Calculated properties

Task: estimate the r2SCAN with HSE06 band edges result for a Co$_3$Fe/a-ZrO$_2$ gate stack (remark: a learned potential made the glass; doubtful).
Answer: p-SBH 3.621 eV

Task: estimate the EAM (force field) result for tetragonal Ti$_4$MoPd (#123) (remark: doubtful: the cell is unstable against strain in DFT).
Answer: C44 87.37 GPa, Poisson's ratio ν$_H$ in the Hill approximation 0.350, speed of sound (longitudinal, polycrystalline) 5.695 km/s, aggregate shear-wave velocity V$_S$ 2.733 km/s and Debye temperature from elastic wave velocities 356.1 K

Task: estimate the r²SCAN result for hexagonal Sr$_3$IrIn$_3$Ge$_2$ (#189).
Answer: interband ε$_2$ at 3 eV 13 and interband ε$_2$ at 5 eV 6.2

Task: estimate the r²SCAN result for monoclinic Mg$_3$Ga$_4$Al$_2$ (#12).
Answer: average Bader charge of Mg 1.52 e, average Bader charge of Ga -1.70 e and average Bader charge of Al 1.13 e

Task: estimate the GGA-PBEsol result for trigonal NaScS$_2$ (#164).
Answer: mean atomic volume 19.9 Å3/atom

Task: estimate the r2SCAN+rVV10 with HSE06 band edges result for magnesium incorporated on the scandium sublattice (MgSc) in rhombohedral ScSbSe$_3$ (#160).
Answer: charge-state transition level (0/-) referenced to the VBM 0.01 eV and charge-state transition level (0/-) under the CBM 1.23 eV

Q: What does r²SCAN give for tetragonal Sc$_3$ZrAg$_2$ (#123)?
A: The plasma frequency is 3.70 eV, the square root of the mean-square Fermi velocity is 3.62 ×10⁵ m/s, the figure of merit ρ$_{0λ}$ is 13.5 ×10⁻¹⁶ Ω m², the lowest free-carrier plasma energy is 2.80 eV, the maximum plasma frequency is 4.08 eV and the best-axis ρλ is 11.5 ×10⁻¹⁶ Ω m².

Q: What does r2SCAN0 give for Rb2CuCl4 (Cmce)?
A: The calculated energy gap is 4.05 eV.

Q: What does r²SCAN give for tetragonal Cr$_3$Ru (#123)?
A: The d(log moment)/d(log volume) is 3.17 and the hydrostatic bulk modulus is 115 GPa.

Task: estimate the r2SCAN+rVV10 result for Pm2Br5 (P21/m) (remark: 4f levels left out).
Answer: E$_{hull}$ 0.0 meV per atom, ρ$_{calc}$ 5.42 g/cm3 and net moment of the non-4f electrons 0.00 μB per formula unit

Task: estimate the r²SCAN result for RaZnO2 (P3121).
Answer: electron effective mass in the ab plane 0.32 m_e and effective mass of electrons along the crystallographic c axis 0.31 m_e

Task: estimate the r2SCAN+D4 result for orthorhombic CsCuSe (#63) (uniaxial strain ∥ [100]: +2.4%).
Answer: static dielectric constant 7.0

Task: estimate the r²SCAN result for HfRh (Immm).
Answer: electronic density of states at the Fermi level N(E$_F$) 0.43 per eV per atom

Task: estimate the HSE06 + spin-orbit coupling result for holes in ZrTi2N4 (Cmcm).
Answer: thermoelectric power (TEP) at 300 K with doping of 1e+18 per cubic centimetre -3 μV/K, thermoelectric power (TEP) at 300 K with doping of 1e+19 per cubic centimetre -2 μV/K, thermoelectric power (TEP) at 300 K with doping of 1e+20 per cubic centimetre 12 μV/K and thermoelectric power (TEP) at 300 K with doping of 1e+21 per cubic centimetre 28 μV/K

Task: estimate the HSE result for orthorhombic Li$_2$SiS$_3$ (#36).
Answer: calculated energy gap 4.13 eV

Q: What does r²SCAN give for cubic ZrNi$_4$Zn (#216)?
A: The electron–phonon mass-enhancement parameter λ is 0.24, the relative contribution of the three lowest phonon branches to λ is 33 %, the SC transition temperature (Tc) is 0.00 K, the anisotropic T$_c$ is 0.00 K, the electronic specific heat coefficient γ including electron-phonon enhancement is 9.8 mJ/(K² mol of formula units) and the N(E$_F$) for both spins is 0.55 per eV per atom.